r²SCAN+rVV10 run on rubidium tetrathiomolybdate (Pnma) finished: cell volume V = 826.6 Å³, number of atoms in the cell = 28
PET-MAD-S 1.6 (machine-learned potential) run on TaC (P63/mmc) finished: cell volume V = 51.96 Å³, number of atoms in the cell = 4
optB86b-vdW run on SnGeAs2 (I-42d) finished: cell volume V = 398.3 Å³, number of formula units Z = 4, volume per atom = 24.89 Å³
r²SCAN+rVV10 run on Rb2CaBr2F2 (I4/mmm) finished: cell volume V (Z = 2) = 356.0 Å³
r²SCAN run on Hg2Sn4Se5Te (P3m1) finished: cell volume V = 320.7 Å³, number of formula units Z = 1, volume per atom = 26.72 Å³
MACE-MPA-0 (machine-learned potential) run on MgZn3O4 (Pm) finished: cell volume V = 98.69 Å³, number of formula units Z = 1, volume per atom = 12.34 Å³
r²SCAN run on SrAgIn3 (Cmcm) finished: cell volume V = 534.4 Å³, number of formula units Z = 4
HSE run on half-Heusler ZrPdSn finished: cell volume V (Z = 4) = 254.6 Å³
WC run on Nd2CuO4-type La2PdO4 finished: cell volume V (14 atoms) = 203.7 Å³, volume per atom = 14.55 Å³
r²SCAN+rVV10 run on Ca2Ni2Cu (Immm) finished: cell volume V (10 atoms) = 179.7 Å³
WC run on Si3C2Ge (P3m1) finished: cell volume V = 77.57 Å³, number of formula units Z = 1, volume per atom = 12.93 Å³
r²SCAN+rVV10 run on RhAs (Pnma) finished: cell volume V (8 atoms) = 123.6 Å³
r²SCAN run on Pd2TeSe3 (P1) finished: cell volume V = 147.4 Å³, number of atoms in the cell = 6
GGA-PBEsol run on Mg3Ru (P63/mmc) finished: cell volume V = 137.8 Å³, number of atoms in the cell = 8
PET-MAD-S 1.6+D3(BJ) (machine-learned potential) run on NbPo2H (R3m) finished: cell volume V (hexagonal axes, Z = 3) = 255.9 Å³
PET-OMat-S (machine-learned potential) run on La5InSe4 (I4/m) finished: cell volume V = 598.4 Å³, number of atoms in the cell = 20
GGA-PBE run on MgCd3 (Pm-3m) finished: cell volume V = 90.59 Å³, number of formula units Z = 1
HSE run on LaCsSe2 (R-3m) finished: cell volume V (hexagonal axes, Z = 3) = 436.4 Å³
r²SCAN+rVV10 run on EuBeSiO4 (I-4) finished: cell volume V = 172.2 Å³, number of formula units Z = 2, volume per atom = 12.30 Å³
SevenNet-0 (machine-learned potential) run on Hf3Pb (Cmcm) (remark: doubtful) finished: cell volume V (Z = 4) = 360.3 Å³, volume per atom = 22.52 Å³
r²SCAN+rVV10 run on InRh12Sb10Se13 (P3) finished: cell volume V (36 atoms) = 709.9 Å³
r²SCAN+U run on MnNbCl6 (P-31c) finished: cell volume V = 432.8 Å³, number of formula units Z = 2, volume per atom = 27.05 Å³
PET-OMat-S (machine-learned potential) run on SrLaPd4As4 (C2/m) finished: cell volume V = 403.7 Å³, number of atoms in the cell = 20
r²SCAN+rVV10 run on Ca4Sb3 (I-43d) finished: cell volume V (Z = 4) = 837.8 Å³, volume per atom = 29.92 Å³
r²SCAN+rVV10 run on aluminum monosulfide (P63/mmc) finished: cell volume V (Z = 4) = 174.7 Å³, volume per atom = 21.83 Å³
r²SCAN run on Ga3AlSbP3 (Pm) finished: cell volume V (8 atoms) = 178.1 Å³
r²SCAN run on Ti8V3CrIr4 (Pm-3m) finished: cell volume V (Z = 1) = 238.4 Å³
MACE-MPA-0 (machine-learned potential) run on Ti4InN3 (P63/mmc) finished: cell volume V (16 atoms) = 192.1 Å³
r²SCAN0 run on CsSbSe2 (P21/c) finished: cell volume V = 590.9 Å³, number of atoms in the cell = 16
r²SCAN run on Pd3S2 (R32) finished: cell volume V (hexagonal axes, Z = 3) = 257.7 Å³
GGA-PBEsol run on Pd2P (Fm-3m) finished: cell volume V = 180.1 Å³, number of atoms in the cell = 12
r²SCAN run on Sr5PtC2S2 (Cm) finished: cell volume V (20 atoms) = 563.6 Å³